Compound, Symmetry, Theory, Result
Cs5H4F, R-3m, r²SCAN+D3(BJ), "unit-cell volume (hexagonal axes, 30 atoms) 910.7 Å³"
Si7C, P-43m, r2SCAN, cell volume 138.4 Å³; number of atoms in the cell 8; volume per atom 17.30 Å³